Calculated properties

At the r2SCAN+U level, glaserite-type Na3Fe(PO4)2 shows an E_form of -2.40 eV atom⁻¹.